Calculated properties

[r²SCAN+U] BaTi2O4 (Cm) (remark: the magnetic order is undecided): magnetic moment per formula unit = 0.15 μB
[DFT-r2SCAN] tetragonal ZnNi4 (No. 87): magnetic moment per formula unit = 2.14 μB
[DFT-r2SCAN] tetragonal Al2Ir2La (No. 139): magnetic moment per formula unit = 0.00 μB
[DFT-r2SCAN] tetragonal Ga8RuCo5Fe2 (No. 139) (remark: doubtful; another spin order may be lower): magnetic moment per formula unit = 6.74 μB
[r²SCAN+U] monoclinic Mo2Ca3O7 (No. 9): magnetic moment per formula unit = 0.00 μB
[r²SCAN+U+rVV10] triclinic MoAgCl6 (No. 2): magnetic moment per formula unit = 0.00 μB
[DFT-PBE] cubic IrLaBa2O6 (No. 225): magnetic moment per formula unit = 2.0 μB
[DFT-r2SCAN] tetragonal TiYGe (No. 139): magnetic moment per formula unit = 1.8 μB